DFT-r2SCAN gives Zr$_3$Zn(110) (Pm$\bar{3}$n) (top layer half a layer of Zn, then Zr) a WF of 3.91 eV.

GFN1-xTB (tight binding) predicts that BeSe (P4$_2$/mnm) (-1% strain applied along the [001] axis) has a lowest optical phonon frequency at Γ (imaginary shown as negative) of 56.99 cm^-1.

DFT-r2SCAN predicts that Ca3Ir4Al7 (C2/m) has an intraband plasma frequency of 3.74 eV, a root-mean-square Fermi velocity of 4.92 ×10⁵ m/s, a bulk resistivity × electron mean free path of 18.3 ×10⁻¹⁶ Ω m², a smallest intraband plasma frequency of 2.81 eV, a largest principal value of ω$_p$ of 4.93 eV and a figure of merit ρλ along the optimal transport axis of 10.8 ×10⁻¹⁶ Ω m².

r2SCAN with spin–orbit coupling gives Cu$_2$HgSiTe$_3$Se (Cm) (remark: The undoped crystal's own electrons and holes change the coefficient by 10 μV/K or more up to 10¹⁸ per cm³ at 300 K, up to 10¹⁹ at 600 K and up to 10²⁰ at 900 K, and the second set's often at heavier doping and lower temperature too. Those values, of which some even have their sign reversed, hang on the gap, and on giving electrons and holes the same relaxation time. r2SCAN usually makes a gap too narrow. HSE06 gives these bands a gap of 0.59 eV) a S (undoped, τ ∝ 1/DOS, 300 K) of -148 μV/K, a S (undoped, τ ∝ 1/DOS, 600 K) of -123 μV/K and a S (undoped, τ ∝ 1/DOS, 900 K) of -106 μV/K.

r2SCAN with the coupling to phonons predicts that TaB$_2$ (R$\bar{3}$m) has an electronic specific heat coefficient γ calculated with r2SCAN of 2.47 mJ/(mol K²).

DFT-r2SCAN predicts that Mg3Rh2Ga2 (R-3m) has an orbital-resolved DOS at E$_F$ for Rh 4d (eV⁻¹ per Rh atom) of 0.60, an orbital-resolved DOS at E$_F$ for Ga 4s (eV⁻¹ per Ga atom) of 0.064 and an orbital-resolved DOS at E$_F$ for Ga 4p (eV⁻¹ per Ga atom) of 0.60.

r2SCAN+U gives MgV$_3$O$_8$ (P2$_1$/c) an incompressibility of 104 GPa.

r2SCAN+rVV10 gives anti-PbCl2-type Cs$_2$Se an energy spacing of the two uppermost valence bands of 0.00 eV.

DFT (LDA) predicts that OsSi$_2$ (P4/mmm) (remark: doubtful) has an average electron speed at the Fermi level of 4.523 10⁵ m/s.

r2SCAN+rVV10 shifted to the HSE06 gap gives In3PTe3 (Pmn21) a long-wavelength refractive index of 3.09, an electronic contribution to the dielectric constant of 9.56, a RI at 589 nm of 3.65, a birefringence in the long-wavelength limit of 0.078, a Δn(589 nm) of 0.331 and a direct absorption onset at α = 1 μm⁻¹ of 1.35 eV.

r2SCAN+rVV10 predicts that Ba5Sb3F (I4/mcm) (remark: without LO-TO splitting) has a maximum zone-center phonon frequency (no LO-TO splitting) of 244 cm^-1.

DFT-r2SCAN predicts that CuTi$_2$Te$_4$ (Fd$\bar{3}$m) has a mean-field ordering temperature of 205 K, a Θ$_{CW}$ of 205 K and a magnon band width of 264 meV.

CAM-B3LYP predicts that SnGeSi6 (I-4) (+1.2% biaxial strain in the (100) plane) has a theoretical smallest valence-to-conduction band gap at the same k-point of 3.639 eV.

r2SCAN shifted to the HSE06 gap predicts that FrLi2H3 (Cmcm) has a direct absorption onset at α = 1 μm⁻¹ of 4.29 eV, a theoretical offset of the absorption onset above the band gap of 0.05 eV, a direct absorption onset at α = 10 μm⁻¹ of 4.92 eV, a 589 nm absorption coefficient due to k-conserving transitions of 0.00 per μm and an ideal solar cell efficiency for a 0.5 μm thick absorber with direct absorption only of 0.0 %.

PET-MAD-S 1.6 (machine-learned potential) predicts that Zn$_7$Al (Fm$\bar{3}$m) has a longitudinal sound velocity v$_l$ (polycrystalline) of 3.711 km s⁻¹, a transverse wave speed c$_T$ in a polycrystalline solid of 1.556 km s⁻¹ and a Θ$_D$ (elastic) of 214.6 K.

DFT-PBEsol gives Pt$_4$HgCu$_5$ (P4/mmm) a density of electronic states g(E) within roughly 0.2 eV on either side of the Fermi level of 0.677 states/eV per atom.

r2SCAN shifted to the HSE06 gap gives CaCuPuSe$_3$ (Cmcm) a long-wavelength refractive index of 2.63, an electronic contribution to the dielectric constant of 6.94, a RI at 589 nm of 3.23, a birefringence in the long-wavelength limit of 0.151, a Δn(589 nm) of 0.641 and a direct absorption onset at α = 1 μm⁻¹ of 1.91 eV.

DFT-HSE06 predicts that a vacancy on the Ta sublattice in CsBa$_2$Ta$_3$O$_{10}$ (P4/mmm) has a (-/2-) level relative to the valence band maximum of 1.46 eV, a (-/2-) level's depth below the conduction band minimum of 1.92 eV, a (2-/5-) level relative to the valence band maximum of 1.47 eV and a (2-/5-) level's depth below the conduction band minimum of 1.91 eV.

DFT-r2SCAN predicts that V$_2$WMn (P4/mmm) has an incompressibility of 149 GPa.

DFT-r2SCAN gives stannite Cu2MnSnSe4 (I-42m) (at 300 K) a 100 × F$_{cubic}$/F$_{harmonic}$ at classical thermal displacements of 23, a 100 × τ$_{4ph}$⁻¹/τ$_{total}$⁻¹ for heat-carrying modes of 18 and an off-diagonal contribution to lattice thermal conductivity in percent of 2.

PET-OMAD-S (machine-learned potential) predicts that Li$_3$Zn (P4/mmm) has a ΔH$_f$ of -0.07 eV/atom.

DFT-r2SCAN gives Y$_3$Rh$_2$PdIn$_3$ (P$\bar{6}$2m) (remark: metallic, and in good metals electrons carry most of the heat) a K/G of 3.20, a longitudinal wave velocity of 4.27 km s⁻¹, a transverse sound velocity of 2.00 km s⁻¹, an average acoustic velocity of 2.25 km s⁻¹, a T$_{Debye}$ of 242 K and a lower limit of lattice thermal conductivity of 0.60 W/mK.

r2SCAN+rVV10 gives Rb$_3$KNa$_2$Bi$_2$ (P3m1) a conduction-band density-of-states effective mass of 0.10 m0, a 300 K effective density of conduction-band states N$_C$ of 8.5e+17 per cm³, a CB1–CB2 separation of 1.72 eV, a hole effective mass m$_h$* of 2.0 m0, a valence-band density-of-states effective mass of 3.1 m0 and an effective density of states for holes at T = 300 K of 1.4e+20 per cm³.

DFT-r2SCAN gives half-Heusler MgCuBi (F$\bar{4}$3m) a ΔH$_f$ of -0.15 eV/atom.

DFT-r2SCAN gives GaAsO$_4$ (I4$_1$md) an energy spacing of the two uppermost valence bands of 0.48 eV.

DFT-r2SCAN predicts that ScTa$_2$Ru$_3$ (P4/mmm) has a colour parameter L* of 77, a colour parameter a* of -1, a CIELAB yellow-blue coordinate b* of -1 and a C* (CIELAB color) of 1.

PBE0 gives GaAl$_2$P$_3$ (Imm2) (at 8 gigapascals) a theoretical E$_{gap}$ of 2.77 eV.

DFT-r2SCAN gives Ba$_3$ZnAl$_4$(110) (Pmmn) a WF of 2.22 eV.

DFT-r2SCAN gives WBe$_{22}$(110) (Fd$\bar{3}$m) (top layer half a layer of Be, then 2 Be and 5 Be) a γ$_{surf}$ of 2.57 J m-2.

DFT-r2SCAN gives a neutral vacancy on the O sublattice in La$_2$Cu(SeO$_3$)$_4$ (P2$_1$/c) (4e site (0.06, 0.11, 0.83), under O-rich conditions) an E$_{form}$ of 2.32 eV.

r2SCAN+D4 gives Li$_3$Zr$_2$Ir$_4$Te$_{12}$ (P$\bar{3}$m1) a theoretical E$_{gap}$ of 0.00 eV.

r2SCAN+rVV10 predicts that C$_4$H$_{12}$N$_6$O$_3$ (P$\bar{1}$) has a Bader volume averaged over C sites of 6.7 Å³, a Bader volume averaged over H sites of 4.5 Å³, a Bader volume averaged over O sites of 15.8 Å³ and a Bader volume averaged over N sites of 13.5 Å³.